{"compound": "Tl2ZrCl4Br2", "space_group": "C2/m", "method": "PET-OMat-S (machine-learned potential)", "remark": "without LO-TO splitting", "highest optical phonon frequency at Γ [cm-1]": 290}
{"compound": "Ba2TmReO6", "space_group": "Fm-3m", "method": "r²SCAN", "Drude plasma frequency [eV]": 1.87, "Fermi velocity v_F (rms) [×10⁵ m/s]": 2.21, "ρλ [×10⁻¹⁶ Ω m²]": 33.0, "spin polarization P of the electric current [%]": 100}
{"compound": "PrP5", "space_group": "P21/m", "method": "r²SCAN", "C46 [GPa]": -8.0}
{"compound": "Li2AlO(BO3)", "space_group": "P2_1/c", "system": "(100) face, outermost layer O, subsurface Li", "method": "r²SCAN", "perpendicular relaxation of the outermost oxygen atoms away from the slab's central plane [Å]": -0.22}
{"compound": "La4RuZn2", "space_group": "C2/m", "system": "Ni substituting for Ru, 1 in 4", "method": "HSE06", "electronic density of states near the Fermi level (within about 0.4 eV) [states/eV per atom]": 0.716}
{"compound": "Ni3Ge2", "space_group": "Pmma", "method": "r²SCAN", "shear modulus G [GPa]": 82.9, "modulus of elasticity in tension [GPa]": 215, "transverse contraction ratio": 0.30, "D_calc [g/cm3]": 8.53, "bulk modulus [GPa]": 175, "universal anisotropic index": 0.15}
{"compound": "Rb3CaF6", "space_group": "P-1", "method": "r²SCAN shifted to the HSE06 gap", "589 nm refractive index along an indicatrix axis inclined at 37° to b": 1.41, "refractive index at 589 nm in a direction 51° from the a axis": 1.42, "refractive index at 589 nm in a direction 39° from the a axis": 1.97}
{"compound": "Sr2Ag2ZrS5", "space_group": "C2/m", "method": "r²SCAN", "effective hole mass parallel to b [m_e]": 0.37, "effective hole mass along a direction tilted 12° from the c axis [m_e]": 0.64, "hole mass 12° off the bc-plane normal [m_e]": 2.3}
{"compound": "RbAcCoO4", "space_group": "P2_1/m", "method": "r²SCAN+U", "formation energy relative to the convex hull [meV/atom]": 91, "D_calc [g/cm3]": 5.41, "formation energy with SOC [eV per atom]": -2.100}
{"compound": "LaYCd6", "space_group": "P4/mmm", "system": "superlattice with a 1 + 1 repeat", "method": "AM05", "remark": "doubtful: it includes the strain energy of another functional's geometry", "formation enthalpy [eV per atom]": -0.3}
{"compound": "Cu2GeO3", "space_group": "Cc", "method": "r²SCAN+SOC", "remark": "The undoped crystal's own electrons and holes change the coefficient by 10 μV/K or more up to 10¹⁸ per cm³ at 300 K, up to 10²⁰ at 600 K and up to 10²¹ at 900 K, and the second set's often at heavier doping and lower temperature too. Those values, of which some even have their sign reversed, hang on the gap, and on giving electrons and holes the same relaxation time. r2SCAN usually makes a gap too narrow. HSE06 gives these bands a gap of 1.53 eV", "S (undoped, τ ∝ 1/DOS, 300 K) [uV/K]": -542, "S (undoped, τ ∝ 1/DOS, 600 K) [uV/K]": -290, "S (undoped, τ ∝ 1/DOS, 900 K) [uV/K]": -208}
{"compound": "Sr2Ir2Ge2B", "space_group": "C2/m", "method": "r²SCAN", "magnitude of e²qQ/h at the Ge site [MHz]": 50.5, "highest NQR transition frequency for Ge [MHz]": 8.31, "V_zz(B) [×10²¹ V/m²]": -2.70, "asymmetry parameter η of the B EFG tensor": 0.18, "magnitude of e²qQ/h at the B site [MHz]": 2.65, "highest NQR transition frequency for B [MHz]": 1.33}
{"compound": "BaZnAl", "space_group": "P-6m2", "method": "r²SCAN", "site-projected magnetic moment of Al [Bohr magnetons]": 0.05}
{"compound": "LaRhAuGe2", "space_group": "P4/nmm", "system": "no spin", "method": "r²SCAN", "D_calc [g/cm3]": 9.82, "cohesive energy [eV per atom]": 4.93, "N(E_F) [per eV per atom]": 0.45}
{"compound": "MoNbCu3Al3", "space_group": "P4mm", "method": "GGA-PBEsol", "C33 [GPa]": 209.2, "C44 [GPa]": 86.94, "Poisson's ratio (Voigt–Reuss–Hill average)": 0.310, "v_L (polycrystal) [km/s]": 5.953, "transverse wave speed c_T in a polycrystalline solid [km/s]": 3.122, "Debye temperature Θ_D from the average sound velocity [K]": 430.5}
{"compound": "Li2NdTmSe4", "space_group": "P2/m", "method": "r²SCAN", "electron band mass [m_e]": 0.47}